First-principles data

## MoIr$_4$Rh$_2$Ga [P4/mmm, tetragonal]
r²SCAN+D3(BJ) results
unit cell volume (8 atoms): 111.9 Å³

## Ca$_2$Si$_3$O$_8$ [C2/m, monoclinic]
GGA-PBEsol results
cell volume V (Z = 2): 269.5 Å³

## BaPb$_2$GaO$_4$F [I4/mcm, tetragonal]
SevenNet-l3i5+D3(BJ) (machine-learned potential) results
volume of the unit cell (Z = 4): 576.0 Å³

## Ba$_2$Sr$_3$O$_5$ [P$\bar{1}$, triclinic]
r²SCAN results
cell volume V: 375.6 Å³
number of formula units Z: 2
volume per atom: 18.78 Å³

## KFe12As6 [P-31m]
r²SCAN results
unit cell volume (19 atoms): 292.0 Å³
volume per atom: 15.37 Å³

## CuO [P4$_2$/mmc, tetragonal]
LDA+U results
cell volume V: 41.66 Å³
number of formula units Z: 2

## TiV2WN4 [Pmm2]
GGA-PBE results
cell volume V: 74.79 Å³
number of atoms in the cell: 8

## MoRu$_2$Co [P4/mmm, tetragonal]
MACE-MPA-0 (machine-learned potential) results
conventional cell volume: 53.92 Å³
number of atoms in the cell: 4

## RuIrCu [P4/nmm, tetragonal]
r²SCAN results
unit cell volume (Z = 2): 78.96 Å³

## Zr$_2$Mo$_3$Si$_4$ [P2$_1$/c, monoclinic]
GGA-PBEsol results
cell volume (18 atoms): 276.7 Å³
volume per atom: 15.37 Å³

## CuPt-ordered Ga2PAs [R3m]
GGA-PBE results
volume of the conventional unit cell (hexagonal axes): 267.0 Å³
number of formula units Z: 3

## Ga$_3$Te$_2$ [P$\bar{3}$m1, trigonal]
r²SCAN+rVV10 results
volume of the conventional unit cell: 1144 Å³
number of formula units Z: 8
volume per atom: 28.59 Å³

## SrSnF$_6$ [Fm$\bar{3}$m, cubic]
LDA results
unit-cell volume (32 atoms): 644.3 Å³
volume per atom: 20.14 Å³

## NiPtGeSi [Pmn2$_1$, orthorhombic]
r²SCAN results
unit cell volume (8 atoms): 114.4 Å³

## Y$_2$CuPtGa$_4$Al$_8$ [I4/mmm, tetragonal]
SevenNet-l3i5 (machine-learned potential) results
unit cell volume: 584.7 Å³
number of atoms in the cell: 32

## CuGeP$_2$ [Ama2, orthorhombic]
SevenNet-0 (machine-learned potential) results
unit-cell volume (Z = 8): 616.3 Å³